Calculated properties

[DFT (PBEsol)] orthorhombic Mn5Ru intermetallic (Cmmm, no. 65) (remark: doubtful): lowest optical phonon frequency at Γ (imaginary shown as negative) = 148.8 1/cm
[DFT (PBEsol)] ScInCdAl (Pmmm): lowest optical phonon frequency at Γ (imaginary shown as negative) = 86.24 1/cm
[HISS] HfTi2 (P6/mmm): lowest optical phonon frequency at Γ (imaginary shown as negative) = 125.7 1/cm
[PET-MAD-S 1.6 (machine-learned potential)] AlBN2 (P-4m2): lowest optical phonon frequency at Γ (imaginary shown as negative) = 447.6 1/cm, Tr(κL)/3 at room temperature = 104.2 W/(m K), lattice thermal conductivity perpendicular to the c axis at room temperature = 115.5 W/(m K), κph ∥ c at room temperature = 81.64 W/(m K), average κL at room temperature (isotopically pure) = 106.7 W/(m K)